Simulation summary

Crystal; Functional; Remark; Frozen-ion inverse interfacial capacitance [m²/F]; Frozen-ion interfacial contribution to the equivalent oxide thickness [Å]
tetragonal Zr₃GeO₈(101)/cubic aluminum(111) interface, which rearranged; r²SCAN+rVV10; "an idealized interface; this method failed its lab check"; -1.2; -0.4
P-3m1 Ca(OH)2(0001) on Fm-3m Ir(111); r²SCAN+rVV10; "an idealized interface; this method failed its lab check"; -0.7; -0.3
orthorhombic Si₂CN₄(100)/cubic platinum(111) interface; r²SCAN+rVV10; "an idealized interface; this method failed its lab check"; -3.8; -1.3